Compound, Space group, Theory, Remark, Magnetic moment [μB per formula unit]
orthorhombic MnFeCo₂P₂, Pmn2₁, PBE, -, 5.08
orthorhombic HfZr₂N, C222₁, r²SCAN+rVV10, -, 0.00
monoclinic LiSnV₂F₉, C2/c, PBE+U, another spin order may be lower, 4.00
CuAlBr4, P-42c, r²SCAN+rVV10, -, 0.00
rhombohedral ScGaO₃, R3c, r2SCAN, -, 0.00
rhombohedral In₆TeO₁₂, R3̄, r2SCAN, -, 0.00
orthorhombic Ti₂ON₂, Iba2, r2SCAN, -, 0.00
orthorhombic FeCo₃Pd, Imm2, HISS, another spin order may be lower, 9.27
stannite Cu₂ZnSiTe₄, I4̄2m, HSE06, -, 0.00
tetragonal Sc₂V₂GeSi, P4mm, LDA, -, 0.09
cubic ZrRhSb, F4̄3m, r²SCAN+rVV10, -, 0.00
LuScBr4Cl2, C2/m, r²SCAN+rVV10, -, 0.00
triclinic LuHfTaO₆, P1̄, r2SCAN, -, 0.00
orthorhombic titanium(IV) fluoride, Pmmn, r²SCAN+rVV10, -, 0.00
trigonal WRe₂C, P3m1, r2SCAN, -, 0.00
FeCu2, I4/mmm, r2SCAN, -, 2.87